Simulation summary

nickel hexafluorosilicate (NiSiF6) in R-3, no. 148, temp. 600 K
functional: r2SCAN+U
lattice thermal conductivity κL: 4.4 W/m·K
isotopically pure lattice thermal conductivity: 4.5 W/m·K
κ_lat (grain size 100 nm): 3.7 W/m·K
lattice heat diffusivity: 1.3 mm²/s
constant-volume heat capacity: 3.53 MJ/(m³ K)
heat-capacity-weighted anharmonic linewidth (% of frequency): 3.8

(10-1)-oriented Nd2CoMnO6 surface in P21/c, no. 14, terminated by O over O and O, from the bulk band edges
functional: HSE06
remark: 4f levels left out
E_vac − E_CBM: 3.6 eV

Na2ThF6 in P321
functional: r2SCAN
energy above the ground-state hull: 0.0 meV atom⁻¹
cohesive energy of the solid: 5.32 eV per atom
ρ: 5.54 g/cm3
ΔEf with SOC: -3.836 eV per atom

krypton (Kr) in Fm-3m, no. 225, at 4 GPa
functional: HSE06+BSE
binding energy Eb of the lowest-energy direct exciton: 0.971 eV
lowest optically allowed excitonic transition energy: 8.052 eV
index of refraction at 589 nm (excitons included): 1.687
experimental value: Kr (solid, Fm-3m) at ambient pressure: exciton binding energy 1.5 eV (Frenkel exciton, gap minus lowest exciton energy), refractive index 1.346 (at 546.1 nm, solid at the triple point)

laitakarite (Bi4Se3), uniaxial strain ε = -1.5% along [1-100]
functional: rVV10
E_strained − E_unstrained: 0.790 meV atom⁻¹
uniaxial stress (+ tensile, − compressive): -0.536 GPa

MgYIr4 in F-43m, no. 216
functional: MACE-MPA-0 (machine-learned potential)
frequency of the lowest Γ-point optical mode (negative values denote imaginary frequencies): 51.76 1/cm

Hf2Zr2P in P-3m1, no. 164
functional: PBEsol
remark: without LO-TO splitting
highest optical phonon frequency at Γ: 387 1/cm

PdSe2S2 in P-1, no. 2
functional: r2SCAN
spectral extent of optical hyperbolicity: 0.00 eV
mean interband ε″ (800–2500 nm): 27

Er2Ti2O7 in Fd-3m
functional: HSE06
remark: 4f levels left out
calculated energy band gap: 4.5 eV

(11-20)-oriented V4InC2As surface in P-6m2, no. 187, 4.5 Å thick film
functional: HSE06
density of states within about 0.2 eV of the Fermi energy: 0.295 states/eV per atom

Lu2Te5O13 in P-1
functional: r2SCAN+rVV10
C24: 3.3 GPa
C25: -1.5 GPa
C26: -11.7 GPa
C34: -6.5 GPa
C35: 7.3 GPa
C36: 4.8 GPa

C8H18BBr2NO2 in P-1, no. 2
functional: r2SCAN+rVV10
C24: 0.6 GPa
C25: 0.8 GPa
C26: 0.0 GPa
C34: 1.0 GPa
C35: -2.1 GPa
C36: 0.7 GPa

AgAuAl2S4 in I-4, no. 82
functional: r2SCAN
remark: doubtful: the cell and its end members may not have kept one structure
mixing energy relative to AgAlS2 and AuAlS2 in the I-42d structure: -0.578 meV atom⁻¹

LiPdIn2 in Fm-3m
functional: r2SCAN
ε2 at 3 eV excluding the intraband (Drude) term: 9.3
ε2 at 5 eV excluding the intraband (Drude) term: 5.5

CrMn6GaN2 in P4/mmm, no. 123
functional: r2SCAN
C11: 247 GPa
C12: 49.6 GPa
C13: 64.4 GPa
C33: 257 GPa
C44: 72.3 GPa
C66: 72.2 GPa

K3La2O4 in P-3m1, no. 164
functional: r2SCAN
calculated energy band gap: 0.0 eV